First-principles data

- HgZn4SeTe4 in Cm: PBEsol volume of the unit cell 561.6 Å³, number of formula units Z 2
- ZnHgSeTe in R3m: PBE unit cell volume (hexagonal axes) 362.7 Å³, number of formula units Z 3, volume per atom 30.22 Å³